## HgCdTeSe (R3m), element: Hg
r2SCAN+rVV10, harmonic results
lowest optical phonon frequency ω_opt(Γ) in r2SCAN (< 0 if imaginary): 20 cm⁻¹
highest optical phonon frequency at the Gamma point calculated with r2SCAN without LO/TO splitting: 177 cm⁻¹
lowest cell-doubling phonon frequency (r2SCAN, negative if imaginary): 16 cm⁻¹
frequency of the most unstable phonon mode from r2SCAN (negative, or 0 if all modes are stable): 0 cm⁻¹
maximum phonon frequency (r2SCAN): 192 cm⁻¹
average phonon frequency (r2SCAN): 101 cm⁻¹

## Ca₈Mg₈(NO₄)(AsO₄)₇F₈ (C2)
r2SCAN, harmonic results
lowest optical phonon frequency ω_opt(Γ) in r2SCAN (< 0 if imaginary): 52 cm⁻¹
highest optical phonon frequency at the Gamma point calculated with r2SCAN without LO/TO splitting: 950 cm⁻¹
lowest cell-doubling phonon frequency (r2SCAN, negative if imaginary): 42 cm⁻¹
frequency of the most unstable phonon mode from r2SCAN (negative, or 0 if all modes are stable): 0 cm⁻¹
maximum phonon frequency (r2SCAN): 961 cm⁻¹
average phonon frequency (r2SCAN): 389 cm⁻¹

## Tb₅SnTe₅ (Cm), element: Te
r2SCAN+rVV10, harmonic results
lowest optical phonon frequency ω_opt(Γ) in r2SCAN (< 0 if imaginary): 59 cm⁻¹
highest optical phonon frequency at the Gamma point calculated with r2SCAN without LO/TO splitting: 159 cm⁻¹
lowest cell-doubling phonon frequency (r2SCAN, negative if imaginary): 35 cm⁻¹
frequency of the most unstable phonon mode from r2SCAN (negative, or 0 if all modes are stable): 0 cm⁻¹
maximum phonon frequency (r2SCAN): 161 cm⁻¹
average phonon frequency (r2SCAN): 104 cm⁻¹

## K2BiPaO6 (P4/mmm)
r2SCAN, harmonic results
lowest optical phonon frequency ω_opt(Γ) in r2SCAN (< 0 if imaginary): 62 cm⁻¹
highest optical phonon frequency at the Gamma point calculated with r2SCAN without LO/TO splitting: 706 cm⁻¹
lowest cell-doubling phonon frequency (r2SCAN, negative if imaginary): -33 cm⁻¹
frequency of the most unstable phonon mode from r2SCAN (negative, or 0 if all modes are stable): -33 cm⁻¹
maximum phonon frequency (r2SCAN): 800 cm⁻¹